Formula  Space group  Case  Functional  Remark  Change in net spin moment caused by a single vacancy [μB]
Mg4W3TeO16  C2, no. 5  neutral O vacancy  HSE06  -  0.00
Zr16Nb3N19  R-3, no. 148  neutral N vacancy  r2SCAN  -  0.00
Cs4Ti3Cl10  Cmce, no. 64  neutral Ti vacancy  r²SCAN+U  -  4
orthorhombic MgSiN2  -  neutral N vacancy  r2SCAN  -  1
Rb2Mg2S3  C2/m, no. 12  neutral Mg vacancy  r2SCAN  -  0.00
BiMgS2Br  C2/m, no. 12  neutral Bi vacancy  r2SCAN  -  1
Hf3GeNbO6(AsO4)3  Cm, no. 8  neutral O vacancy  r2SCAN  -  0.00
BaNd2CoO5  Immm, no. 71  neutral O vacancy  r²SCAN+U  4f moments left out  0.00
Ca3Pr4C2Br10  P-1  neutral Pr vacancy  r²SCAN+rVV10  4f moments left out  1
Li2ZrTeO6  R3, no. 146  neutral O vacancy  r2SCAN  -  0.00
InSb2Te4  R-3m, no. 166  neutral In vacancy  r²SCAN+rVV10  -  0.00
CrHf2N4  P6_3/mmc, no. 194  neutral N vacancy  r2SCAN  -  3.74
ScHfZn4  F-43m  neutral Hf vacancy  r2SCAN  -  -2.11
La4Si4O13  P-1, no. 2  neutral Si vacancy  r2SCAN  -  0.00
Hf2SnC MAX phase  P6_3/mmc, no. 194  neutral C vacancy  r2SCAN  -  0.00
Na2CdO2  C2/c, no. 15  neutral Cd vacancy  r2SCAN  -  2
chalcopyrite ZnSnP2  I-42d, no. 122  neutral Zn vacancy  r²SCAN+rVV10  -  0.00
Cs2NiAs2  Cmcm  neutral Ni vacancy  r2SCAN  -  0.00
Li2SiS3  Cmc2_1, no. 36  neutral Si vacancy  r²SCAN+rVV10  -  0.00